Simulation summary

We ran DFT (r2SCAN) on the (10-10) surface of V4Pt2CN [P-3m1] and found that its workfunction is 4.50 eV. When the (0 1 1) surface plane of copper chromium hafnium sulfide (CuCrHfS4) [Imma] (outermost layer a half layer of Cr, subsurface Cu) is calculated with DFT (r2SCAN), the workfunction is 4.95 eV. When the (10-11) surface plane of strontium zinc rhodium oxide (Sr3ZnRhO6) [R-3c] (outermost layer O, subsurface SrZn) is calculated with DFT (r2SCAN), the workfunction is 3.74 eV. We ran DFT (r2SCAN) on the (0 0 1) surface plane of iron gallium boride (Fe6Ga2B) [Pnnm] and found that its workfunction is 4.05 eV. We ran DFT (r2SCAN) on the (11-22) surface plane of hafnium titanium germanide (Hf3Ti2Ge3) [P63/mcm] and found that its workfunction is 3.89 eV. When an intermetallic MnCo3Ga4(1 0 4) slab [P4/mmm] (outermost layer MnCo3Ga4, subsurface MnCo3Ga4) is calculated with DFT (r2SCAN), the workfunction is 4.58 eV. We ran DFT-PBEsol on the (11-20) surface of Ta2IrAl3 [P63/mmc] and found that its workfunction is 4.04 eV. When the (100) surface of Np2Pt2In [P4/mbm] (7.6 Å film) is calculated with DFT (r2SCAN) (remark: not the ground state), the workfunction is 3.15 eV. When an atomically thin sheet of hafnium tantalum titanium selenide (HfTaTi2Se8) [C2/m] (2-layer stack) is calculated with HSE06+D3(BJ) (remark: doubtful), the workfunction is 5.10 eV. When the (1 0 0) surface plane of terbium magnesium germanide (Tb2MgGe2) [P4/mbm] (outermost layer Ge, subsurface Tb) is calculated with DFT (r2SCAN), the workfunction is 3.85 eV. When the (100) surface of Ba5Sr4In4 [I4/m] (ending in Ba over BaSrIn) is calculated with DFT (r2SCAN), the workfunction is 2.29 eV. We ran DFT (r2SCAN) on the (1 0 0) surface plane of cobalt nickel silicide (CoNi3Si4) [Pm] (outermost layer a half layer of Si, subsurface 2 Ni) and found that its workfunction is 4.82 eV.